K2CdP2O6 [C2/m]
functional: r²SCAN
E above hull: 31 meV/atom
cohesive energy Ec: 4.63 eV/atom
mass density: 3.67 g/cc

MoSi glass
functional: r²SCAN
remark: a learned potential made the glass
ρ: 7.10 g/cc

AlBSb2 [R3m]
functional: HSE
remark: doubtful
calculated lowest direct bandgap: 0.411 eV

monoclinic Y4Co4Ga [#12]
functional: r²SCAN+rVV10
calculated band-gap energy: 0.0 eV

rhombohedral NaCa3SbO6 [#167]
functional: r²SCAN
mh (∥ ab): 3.0 m_0
mh* (∥ c): 4.7 m_0

ZrRhCuSi2 [I-4m2]
functional: r²SCAN
shear modulus: 77.3 GPa
Young's modulus of elasticity: 203 GPa
Poisson coefficient: 0.31
mass density: 7.08 g/cc
inverse volume compressibility: 178 GPa
AU: 0.36

tetragonal Sc2HfAg [#123]
functional: r²SCAN
remark: doubtful
electronic DOS in a window of about ±0.2 eV centered on the Fermi energy: 1.059 states/eV per atom
average Fermi velocity: 2.748 10⁵ m/s

tetragonal Zr2Ni2AlSb [#122], at 600 K
functional: r²SCAN
cubic force at classical thermal amplitudes (% of harmonic): 17
100 × τ_4ph⁻¹/τ_total⁻¹ for heat-carrying modes: 6
percentage of lattice thermal conductivity from wave-like tunnelling: 5

triclinic C2H5PO2 [#1], at 4 GPa
functional: PBEsol+D3(BJ)-ATM+SOC
V/N: 8 Å³ per atom

hexagonal Sr3SbBO3 [#194], point defect La_Sr, site 2b at 0 0 0.25, in the growth that favours it most
functional: r²SCAN with HSE06 band edges
remark: further charges may be stable
defect formation energy at the valence band maximum (q = +1): -1.19 eV
defect formation energy at the valence band maximum (q = -1): 4.42 eV

I4/mmm Ba2ZrS4(001) on Pbam Pb3O4(100)
functional: r²SCAN+rVV10 with HSE06 band edges
barrier height for holes going from Ba2ZrS4 to Pb3O4: -0.11 eV
barrier height for electrons going from Pb3O4 to Ba2ZrS4: -0.49 eV

orthorhombic GaBF4 [#62], hole-type charge carriers
functional: HSE06 with spin–orbit coupling
remark: The holes are so heavy that they may hop rather than move in bands, which the calculation assumes
S at carrier concentration 1e+18 cm⁻³ and T = 600 K: 844 uV/K
S at carrier concentration 1e+19 cm⁻³ and T = 600 K: 646 uV/K
S at carrier concentration 1e+20 cm⁻³ and T = 600 K: 447 uV/K
S at carrier concentration 1e+21 cm⁻³ and T = 600 K: 250 uV/K

Ba2P [Fd-3m], (001) surface, 16.4 Å film
functional: r²SCAN+SOC
γ_surf: 0.3 J m-2

monoclinic Ba5Ag2Au [#15]
functional: r²SCAN
ρ × λ (worst axis): 69.6 ×10⁻¹⁶ Ω m²

hexagonal Zr2Se [#194]
functional: r²SCAN
nearest-neighbour bond length d(Zr–Se): 2.78 Å

orthorhombic Y2InAl2 [#65]
functional: r²SCAN
plasma frequency: 3.48 eV
RMS Fermi velocity: 4.58 ×10⁵ m/s
ρ0λ product: 21.3 ×10⁻¹⁶ Ω m²
lowest free-carrier plasma energy: 3.06 eV
ωp,max: 4.20 eV
ρ0λ along the best axis: 18.1 ×10⁻¹⁶ Ω m²

monoclinic MnFeSnSe3 [#12]
functional: r²SCAN+rVV10
formation enthalpy: -0.5 eV/atom

cubic NiZr6Br15 [#229]
functional: r²SCAN+rVV10
Bader partial charge averaged over Ni sites: -2.22 e
Bader partial charge averaged over Zr sites: 1.94 e
Bader partial charge averaged over Br sites: -0.63 e

C12H21NO2 [P-1]
functional: r²SCAN+rVV10
me*: 5.20 m_0

As-Te-Ge glass (30 at.% Te and 27 at.% Ge, balance As)
functional: r²SCAN+rVV10
remark: a learned potential made the glass
specific heat capacity in the harmonic approximation at 500 K: 0.272 J/g·K
specific heat capacity in the harmonic approximation at 600 K: 0.274 J/g·K

orthorhombic CdGaON [#29]
functional: HSE06 with spin-orbit coupling where it matters, averaged at 300 K, over all directions
⟨mh*⟩ (HSE06): 1.23 m_0

monoclinic Rb2SbB3O8 [#14], point defect v_Rb, site 4e at 0.25 0.1 0.02, in the growth that favours it most
functional: r²SCAN with HSE06 band edges
remark: further charges may be stable
defect formation energy E^f for a mid-gap Fermi level: 0.44 eV

rhombohedral YPtAuZn [#160]
functional: r²SCAN
elastic tensor component C11: 177 GPa
elastic tensor component C12: 103 GPa
elastic tensor component C13: 79.0 GPa
elastic tensor component C33: 114 GPa
elastic tensor component C44: 35.8 GPa
elastic tensor component C14: 9.0 GPa

monoclinic MnIn2SbSe6 [#15]
functional: r²SCAN+rVV10
net magnetization: 0.4 μB/atom

tetragonal ThMn2GaSi [#107]
functional: r²SCAN
energetic preference for ferromagnetism over the lowest-lying alternative ordering: -86 meV per magnetic atom

monoclinic Cu2Ga2SeS3 [#5], point defect v_Se
functional: r²SCAN with HSE06 band edges
trap level Et − Ev (2+/0): 0.21 eV
trap depth Ec − Et (2+/0): 1.72 eV
trap level Et − Ev (0/−): 1.52 eV
trap depth Ec − Et (0/−): 0.41 eV
trap level Et − Ev (−/2−): 1.70 eV
trap depth Ec − Et (−/2−): 0.23 eV

orthorhombic Sr3In2SnGe [#44]
functional: LDA
remark: doubtful: it includes the strain energy of another functional's geometry
formation enthalpy: -0.6 eV/atom

tetragonal Tl2NbSCl5 [#107]
functional: r²SCAN
r2SCAN band gap without spin-orbit coupling: 1.86 eV

tetragonal CaPt2AuB [#129]
functional: r²SCAN
mass density: 13.03 g/cc
decomposition energy ΔEd (compound minus competing phases): 82 meV/atom
cohesive energy Ec: 5.25 eV/atom
electronic density of states at the Fermi level N(EF): 0.21 per eV per atom

Ba0.5Pb0.5ZrO3/Ba0.5Pb0.5Hf0.75Ge0.25O3 interface grown on Ba0.5Pb0.5Hf0.75Ge0.25O3(001)
functional: a dielectric-dependent hybrid with spin–orbit coupling
barrier height for holes going from Ba0.5Pb0.5ZrO3 to Ba0.5Pb0.5Hf0.75Ge0.25O3: 0.283 eV
calculated band gap of Ba0.5Pb0.5ZrO3: 4.165 eV
calculated band gap of Ba0.5Pb0.5Hf0.75Ge0.25O3: 4.385 eV

hexagonal AgCuAl2O4 (0001) [#187], terminated by a half-occupied layer of Ag over O, from the bulk band edges
functional: r²SCAN
E_vac − E_CBM: 2.6 eV

monoclinic Ba4Ga2O7 [#14], point defect O_i, in the growth that favours it most
functional: r²SCAN with HSE06 band edges
remark: further charges may be stable
defect formation energy at the valence band maximum (q = +1): 0.64 eV
defect formation energy at the valence band maximum (q = 0): 1.50 eV
defect formation energy at the valence band maximum (q = -1): 3.59 eV
defect formation energy at the valence band maximum (q = -2): 5.50 eV